Simulation summary

[PET-MAD-S 1.6 (machine-learned potential)] Zr3Nb2C4 (space group C2/m): formation energy = -0.9 eV atom⁻¹
[r²SCAN with HSE06 band edges] Sr(OH)2 (space group Pnma), Li on Sr's site, in the growth that favours it most (remark: further charges may be stable): defect formation energy E^f for a mid-gap Fermi level = 0.79 eV
[r²SCAN] Ti₂Ta₃Ru (space group P6₃/mmc): DOS at the Fermi level = 0.41 per eV per atom
[r²SCAN+rVV10 shifted to the HSE06 gap] Hg₂BrF₂ (space group P-1): refractive index at 589 nm in a direction 12° from the b axis = 2.07, refractive index n at 9° from [100] (λ = 589 nm) = 2.25, n at 589 nm along the indicatrix axis 13° from the crystallographic c axis = 2.33
[AM05] Rb₂SCl₄ (space group I4/mmm): CBM effective mass = 1.23 m₀
[r²SCAN] fluorite-type PtGa2 (space group Fm-3m): ratio of absorption cross-section to particle volume for a small sphere suspended in water at wavelengths of 400 to 700 nm = 31 μm²/μm³, ratio of absorption cross-section to particle volume for a small sphere suspended in water at wavelengths of 700 to 1350 nm = 1.6 μm²/μm³
[GGA-PBEsol] Lu2Cu2SrPbTe6 (space group Amm2): calculated Eg (direct) = 0.800 eV
[r²SCAN] Mg₁₇Ga₁₂ (space group I-43m): intensity reflection coefficient at 450 nm = 83 %, intensity reflection coefficient at 550 nm = 83 %, intensity reflection coefficient at 633 nm = 82 %, intensity reflection coefficient at 650 nm = 82 %
[r²SCAN+rVV10] rutile RuO₂(100)/orthorhombic AlGaN₂(100) [wurtzite (11-20)] (remark: this method failed a lab check: work of separation): work of separation W_sep = 1.96 J m⁻²
[r²SCAN] Ba₃AgAu₂ (space group Cmmm): intensity reflection coefficient at 450 nm = 42 %, intensity reflection coefficient at 550 nm = 32 %, intensity reflection coefficient at 633 nm = 33 %, intensity reflection coefficient at 650 nm = 35 %
[r²SCAN] Na₂Bi₄O₇ (space group C2/c): formation energy = -1.4 eV atom⁻¹
[r²SCAN] V₃Cr₂(105) (space group I4/mmm): surface energy σ = 2.8 J m⁻²
[r²SCAN] Sc6AsSe5 (space group C2/m): K0 = 84 GPa
[r²SCAN] La₂Ti₄O₁₁ (space group C2/c), at 300 K: lattice thermal conductivity along the a axis = 2.2 W/m-K, lattice contribution to the b-axis thermal conductivity = 3.0 W/m-K, κ_lat (c axis) = 2.8 W/m-K
[r²SCAN+rVV10] alpha-GeTe: 4s-projected electron count per Ge site in the occupied bands = 1.9, VBM-referenced center of mass of the occupied Ge 4s partial DOS = -7.58 eV, 4p-projected electron count per Ge site in the occupied bands = 2.2, 5s-projected electron count per Te site in the occupied bands = 1.8, VBM-referenced center of mass of the occupied Te 5s partial DOS = -11.61 eV, 5p-projected electron count per Te site in the occupied bands = 4.1
[rev-vdW-DF2] VTiSe3Te (space group Pm): net magnetic moment μ = 0.2 μ_B/atom